diffusion Monte Carlo on cohesion (with LDA's fixed nodes, against r2SCAN) run on SrMg2N2 (space group P-3m1) finished: cohesive energy correction ΔE_coh from diffusion quantum Monte Carlo = -0.12 eV atom⁻¹
diffusion Monte Carlo on cohesion (with LDA's fixed nodes, against r2SCAN) run on tetragonal magnesium difluoride finished: cohesive energy correction ΔE_coh from diffusion quantum Monte Carlo = -0.03 eV atom⁻¹